When electrons in BaAu2SnSe3S (space group No. 1) is calculated with HSE06 + SOC, the thermoelectric power (TEP) at 900 K with doping of 1e+18 per cubic centimetre is -624 μV/K, the thermoelectric power (TEP) at 900 K with doping of 1e+19 per cubic centimetre is -428 μV/K, the thermoelectric power (TEP) at 900 K with doping of 1e+20 per cubic centimetre is -247 μV/K and the thermoelectric power (TEP) at 900 K with doping of 1e+21 per cubic centimetre is -104 μV/K.
When InAl4P3As2 (space group No. 160) (at 4.5 GPa) is calculated with PBEsol, the mean atomic volume is 21 Å³/atom.
We ran r2SCAN on Ca2Au2In3Al (space group No. 8) and found that its shear modulus is 38.3 GPa, its E is 96.6 GPa, its Poisson's ratio (μ) is 0.26, its density is 7.75 g/cm3, its bulk modulus −V(∂P/∂V) is 66.6 GPa and its universal anisotropy index A^U is 0.44.
When Sr2Au3AlGe4 (space group P-4m2) (+1.6% uniaxial strain along [001]) is calculated with r2SCAN, the mean atomic volume is 21 Å³/atom.
We ran r²SCAN+U on Rb2NaVF6 (space group No. 166) and found that its average partial charge on rubidium by Bader partitioning is 0.91 e, its average partial charge on sodium by Bader partitioning is 0.91 e, its average partial charge on vanadium by Bader partitioning is 2.11 e and its average partial charge on fluorine by Bader partitioning is -0.80 e.
We ran PBEsol on CaGaAlSe2S2 (space group P21) (+0.8% biaxial strain in the (010) plane) (remark: doubtful) and found that its average high-frequency dielectric constant is 5.683 and its orientationally averaged refractive index in the long-wavelength limit is 2.384.
We ran r2SCAN on LaAs2P (space group No. 6) and found that its interband imaginary permittivity ε″ at 0.5 eV is 14, its interband imaginary permittivity ε″ at 0.75 eV is 15, its interband imaginary permittivity ε″ at 1 eV is 14, its interband imaginary permittivity ε″ at 1.25 eV is 12, its interband imaginary permittivity ε″ at 1.5 eV is 9.5 and its interband imaginary permittivity ε″ at 2 eV is 11.
When NaTlSnO4 (space group No. 62) is calculated with r2SCAN, the B_0 is 100 GPa.
We ran r²SCAN + SOC on electrons in Li2ZnCl4 (lithium tetrachlorozincate) (space group No. 227) and found that its thermoelectric power (TEP) at room temperature with doping of 1e+18 per cubic centimetre is -387 μV/K, its thermoelectric power (TEP) at room temperature with doping of 1e+19 per cubic centimetre is -199 μV/K and its thermoelectric power (TEP) at room temperature with doping of 1e+20 per cubic centimetre is -76 μV/K.
We ran r2SCAN on HfZrRh2Sb2 (space group No. 160) (at 600 K) and found that its wavenumber below which vibrational modes carry 50% of the heat current is 73 cm^-1 and its wavenumber below which vibrational modes carry 90% of the heat current is 138 cm^-1.
We ran r2SCAN on LaZnGa3 (space group I-4m2) and found that its enthalpy of formation is -0.6 eV per atom.
We ran r2SCAN on Pt4Cu2InGa (space group No. 139) and found that its average DOS within approximately ±0.4 eV of the Fermi level is 0.238 states/eV per atom, its modulus of rigidity (Hill average) is 73.31 GPa, its VRH Young's modulus is 196.1 GPa, its ΔE_mix vs. P4/mmm Pt2CuGa and P4/mmm Pt2CuIn is 23.01 meV per atom, its VRH Poisson's ratio is 0.337 and its isotropic aggregate V_P is 4.410 km s⁻¹.
We ran r2SCAN on YScRh4Ga2 (space group No. 123) and found that its average partial charge on yttrium by Bader partitioning is 1.60 e, its average partial charge on scandium by Bader partitioning is 1.58 e, its average partial charge on rhodium by Bader partitioning is -0.93 e and its average partial charge on gallium by Bader partitioning is 0.27 e.
We ran r2SCAN on a neutral Mg vacancy in MgPb3S3Se (space group P1) (32-atom cell) and found that its avg. 1NN radial relaxation around the defect (+ outward, − inward) is 0.272 Å and its maximum host-atom displacement Δr_max is 0.395 Å.
When BaPd4Si4 (space group No. 87) is calculated with r2SCAN, the elastic constant C16 is 14.5 GPa.
We ran r2SCAN on InGa2AlO6 (space group No. 15) (at 600 K) and found that its lattice contribution to the thermal conductivity is 6.1 W/m·K, its lattice contribution to thermal conductivity in the isotopically pure limit is 6.1 W/m·K, its lattice thermal conductivity κ_L for 100 nm grains is 4.0 W/m·K, its lattice component of thermal diffusivity is 1.8 mm²/s, its volumetric heat capacity at constant volume is 3.43 MJ/(m³ K) and its mode-heat-capacity-weighted average anharmonic linewidth as a percentage of frequency is 2.7.
We ran r2SCAN on RbTlIn2Cl4 (space group No. 10) (+2.4% biaxial strain in the (010) plane) and found that its maximum first-shell In–neighbour separation r_max is 3.306 Å and its out-of-plane strain normal to (010) is -2.715 %.
When LuBi2O4Cl (space group P4/mmm) is calculated with r²SCAN + SOC, the thermoelectric power of the undoped crystal parallel to the a axis at 900 K is -518 μV/K and the intrinsic Seebeck coefficient along the c axis at 900 K is -761 μV/K.
When Sc6TaVO2 (space group No. 225) is calculated with LDA, the enthalpy of formation is -1.2 eV per atom.
We ran r2SCAN on Y4CON2 (space group No. 139) and found that its enthalpy of formation is -2.0 eV per atom.
When Zn3GaAl12 (space group P4/mmm) is calculated with r2SCAN, the intraband plasma frequency is 10.78 eV, the rms band velocity at the Fermi level is 14.6 ×10⁵ m/s, the ρλ is 6.42 ×10⁻¹⁶ Ω m², the plasma frequency along the direction where it is lowest is 10.53 eV, the ω_p,max is 10.91 eV and the ρλ product along the best axis is 6.24 ×10⁻¹⁶ Ω m².
When CuMo2O7 (space group No. 13) is calculated with r²SCAN+U, the electron occupation of the 3d subshell per copper atom is 9.1, the DOS-weighted average of E − E_VBM over occupied Cu 3d states is -3.02 eV, the electron occupation of the 4d subshell per molybdenum atom is 3.3, the DOS-weighted average of E − E_VBM over occupied Mo 4d states is -3.88 eV, the electron occupation of the 2p subshell per oxygen atom is 4.8 and the DOS-weighted average of E − E_VBM over occupied O 2p states is -2.32 eV.
When Sr2SI2 (space group C2/m) is calculated with HSE06+D3, the lattice parameter a is 4.481 Å, the lattice constant c is 32.55 Å, the density is 4.060 g/cm3, the mean nearest-neighbor separation is 3.141 Å and the average distance from Sr to its 6 nearest neighbors is 3.157 Å.
We ran r²SCAN+D3(BJ)-ATM on La4N2O3 (space group C2/m) and found that its average high-frequency dielectric constant is 5.252 and its orientationally averaged refractive index in the long-wavelength limit is 2.292.
We ran r2SCAN on ScU4N5 (space group I4/mmm) and found that its mean atomic volume is 14 Å³/atom.
We ran r²SCAN+rVV10 on Ca6ZrSe8 (space group No. 225) and found that its average partial charge on calcium by Bader partitioning is 1.50 e, its average partial charge on zirconium by Bader partitioning is 2.11 e and its average partial charge on selenium by Bader partitioning is -1.39 e.
We ran r2SCAN on the BaSi6/Si(100) metal-semiconductor junction, with interfacial As and found that its interfacial energy γ is -0.08 J/m2.
We ran r2SCAN on Ta3NiB3 (space group Cmcm) and found that its volume-normalised absorption cross-section of a small spherical particle in water over 400–700 nm is 12 μm²/μm³ and its volume-normalised absorption cross-section of a small spherical particle in water over 700–1350 nm is 5.4 μm²/μm³.
We ran r²SCAN with hybrid band edges on a 4H-SiC channel with an a-Ta0.6Al0.4O2.1 dielectric (remark: a learned potential made the glass) and found that its hole injection barrier is 2.472 eV.
Experiment gives Na4Ge2Se5 (monoclinic) a density of 3.77 g/cm³ (X-ray density). We ran r²SCAN+rVV10 on Na4Ge2Se5 (space group P-1) and found that its hull distance is 0.0 meV per atom, its cohesive energy per atom is 3.33 eV per atom and its density is 3.88 g/cm3.
When Ba2ZrMoO6 (space group I4/mmm) is calculated with r²SCAN+U (remark: without LO-TO splitting), the highest optical phonon frequency at Γ is 793 cm^-1.
When glassy Si64N36 (2.630 g/cm3) is calculated with r2SCAN (remark: a learned potential made the glass), the static relative permittivity ε_r is 12.631.